Calculated properties

* CdSiPAs (space group I212121): DFT (PBEsol) unit-cell volume 356.7 Å³, number of formula units Z 4
* kesterite-type Cu2HgSnS4: WC unit cell volume 338.5 Å³, number of formula units Z 2